Calculated properties

AgZn2InO4 (space group No. 121), -1% axial strain in the [110] direction
functional: PET-MAD-S 1.6 (machine-learned potential)
cell volume per atom: 13.7 Å^3/atom